DFT results

compound; space group; theory; result
Sn2ZnGd; #129; PBEsol; "unit-cell volume 181.3 Å³; number of formula units Z 2; volume per atom 22.66 Å³"
defect chalcopyrite cadmium gallium telluride; #82; r2SCAN; unit cell volume (Z = 2) 459.6 Å³
SnC3Si8; #8; r2SCAN; volume of the conventional unit cell (24 atoms) 405.9 Å³
rock-salt CdS; Fm-3m; PBEsol; volume of the unit cell (Z = 4) 158.2 Å³
Al7Pt; #166; PBE; "conventional cell volume (hexagonal axes) 390.3 Å³; number of atoms in the cell 24; volume per atom 16.26 Å³"
Ga2Te3; Imm2; PBEsol+D3; "unit cell volume 296.1 Å³; number of atoms in the cell 10"
AuPtCa2; #38; r2SCAN; unit cell volume (8 atoms) 191.2 Å³
MgYZn2Hg; I-4m2; LDA; "unit cell volume (Z = 2) 191.2 Å³; volume per atom 19.12 Å³"
Nb3TiCN3; #160; r2SCAN; "unit cell volume (hexagonal axes) 254.7 Å³; number of atoms in the cell 24"
LuNi2Cu2Be; Cmmm; PBEsol; "unit cell volume 152.8 Å³; number of formula units Z 2"
Mo; Im-3m; MEAM (force field); "cell volume 31.15 Å³; number of atoms in the cell 2"
AlGaAs2; #156; PBEsol+D3(BJ); "volume of the unit cell (4 atoms) 88.65 Å³; volume per atom 22.16 Å³"
Ca9Cs2S9BrCl; #123; r2SCAN; cell volume V (Z = 2) 1195 Å³
Ga3Al2As3Sb2; I-4m2; CHGNet 0.3.0+D3(BJ) (machine-learned potential); "unit cell volume 492.9 Å³; number of formula units Z 2"
Li2PtP; P63/mmc; r2SCAN; "conventional cell volume 115.3 Å³; number of formula units Z 2"
IrRu3O8; R-3; r2SCAN; volume of the conventional unit cell (hexagonal axes, 36 atoms) 343.8 Å³
V3ScLuO8; #8; r2SCAN; "unit cell volume 292.8 Å³; number of formula units Z 2"
Hg3Zn3S5Se; P3m1; PET-OMat-S (machine-learned potential); unit cell volume (12 atoms) 288.2 Å³
CaAgCoF6; C2; r2SCAN+U; "volume of the unit cell (54 atoms) 778.1 Å³; volume per atom 14.41 Å³"
Ga2ZnMgS5; #6; HSE06; cell volume (18 atoms) 395.6 Å³
CuAuGa2Te2Se2; C2; r2SCAN+rVV10; "volume of the conventional unit cell 407.2 Å³; number of atoms in the cell 16; volume per atom 25.45 Å³"
VAg2BaSe3S; #1; r2SCAN+rVV10; "unit-cell volume (8 atoms) 201.1 Å³; volume per atom 25.14 Å³"
Ga2O3 (gallia); #60; SCAN+rVV10; "volume of the unit cell (Z = 4) 187.3 Å³; volume per atom 9.363 Å³"
VSnCsO4; #164; r2SCAN+rVV10; cell volume (Z = 2) 310.1 Å³